CuY$_3$GeS$_7$ [P6$_3$, no. 173], conduction electrons by HSE06 + spin-orbit coupling => (S²σ/τ)_max at T = 300 K subject to abs(S) ≥ 100 μV/K 21 ×10¹⁰ W/(m K² s)
strontium zinc arsenide Sr$_2$ZnAs$_2$ [Cmc2$_1$, no. 36] by r2SCAN + spin-orbit coupling (remark: The undoped crystal's own electrons and holes change the coefficient by 10 μV/K or more up to 10¹⁸ per cm³ at 900 K, and the second set's often at heavier doping and lower temperature too. Those values hang on the gap, and on giving electrons and holes the same relaxation time. r2SCAN usually makes a gap too narrow. HSE06 gives these bands a gap of 1.12 eV) => intrinsic Seebeck coefficient at 600 K with DOS scattering -667 μV K⁻¹, intrinsic Seebeck coefficient at 900 K with DOS scattering -446 μV K⁻¹
Mg2FeF6 [P42/mnm], at 600 K by r2SCAN+U => phonon frequency below which 50% of the heat is carried 101 cm⁻¹, phonon frequency below which 90% of the heat is carried 260 cm⁻¹
W3MoTe2Se6 [P-6m2] by r2SCAN + spin-orbit coupling (remark: The undoped crystal's own electrons and holes change the coefficient by 10 μV/K or more up to 10¹⁸ per cm³ at 600 K and up to 10¹⁹ at 900 K, and the second set's often at heavier doping and lower temperature too. Those values, of which some even have their sign reversed, hang on the gap, and on giving electrons and holes the same relaxation time. r2SCAN usually makes a gap too narrow. HSE06 gives these bands a gap of 1.08 eV) => S$_a$ (undoped, 600 K) -299 μV K⁻¹, S$_a$ (undoped, 900 K) -251 μV K⁻¹
SrSn$_2$Cl$_6$·5H$_2$O [C2/c, no. 15], point defect N$_{\mathrm{O}}$, Wyckoff position 8f (0.18, 0.07, 0.32), chemical potentials set by the host's decomposition products by r2SCAN+rVV10 with HSE06 band edges => ΔE$_f$(q = +1) with the Fermi energy at the VBM 0.75 eV, ΔE$_f$(q = 0) with the Fermi energy at the VBM 2.71 eV, ΔE$_f$(q = -1) with the Fermi energy at the VBM 3.98 eV
yttrium silver telluride YAgTe$_2$ [P3m1, no. 156] by r2SCAN+rVV10 => total magnetic moment per atom 0.00 μ_B/atom
ZnPdF5 [C2/c] by HSE => largest absolute integrated magnetization in any Pd atomic sphere 0.59 Bohr magnetons
Zr-Ti-Sn compound Zr$_2$Ti$_3$Sn$_4$ [P2$_1$/c, no. 14] by r²SCAN => single-crystal elastic constant C44 54.8 GPa, single-crystal elastic constant C55 51.8 GPa, single-crystal elastic constant C66 68.6 GPa, single-crystal elastic constant C15 5.2 GPa, single-crystal elastic constant C25 -6.0 GPa, single-crystal elastic constant C35 1.1 GPa
melilite-type Be$_2$Ho$_2$SiO$_7$ by r²SCAN => maximum squared thickness-shear coupling factor 3.4 %, thin-film piezo coefficient e31f (max.) 0.63 C/m2, maximum thin-film energy harvesting figure of merit 4.1 GPa
Y-Ni-Ga compound Y$_2$NiGa$_3$ [Cm, no. 8] by r²SCAN => single-crystal elastic constant C11 159 GPa, single-crystal elastic constant C12 56.3 GPa, single-crystal elastic constant C13 38.5 GPa, single-crystal elastic constant C22 164 GPa, single-crystal elastic constant C23 70.0 GPa, single-crystal elastic constant C33 152 GPa
thallium copper zirconium sulfide TlCuZrS$_3$ [Cmcm, no. 63] by Boltzmann equation in the hybrid HSE06 => mean relative phonon linewidth at 300 K (HSE06) 8.2 %
sodium lithium thallium bromide Na$_2$LiTlBr$_4$ [Cmcm, no. 63] by r2SCAN+rVV10 => formation energy from the elements -1.55 eV/atom
platinum palladium germanide PtPd$_3$Ge$_4$ [Pm, no. 6] by SevenNet-l3i5 (machine-learned potential) => bulk modulus K 115 GPa
brownmillerite Fe$_2$Sr$_2$O$_5$ [Pbcm, no. 57] by r2SCAN+U => bulk modulus K 128 GPa
Mn3OF8 [P-1] by r2SCAN+U shifted to the HSE06 gap => calculated blueshift of the absorption onset from the bandgap 0.06 eV, direct absorption onset at α = 10 μm⁻¹ 2.94 eV, direct optical absorption coefficient α at λ = 589 nm 4.0 per μm, η$_{max}$ of an ideal 0.5 μm thick solar cell (direct transitions only) 20.4 %
Cd$_2$As$_3$P [C2, no. 5] by GGA-PBEsol => calculated electronic band gap 0.39 eV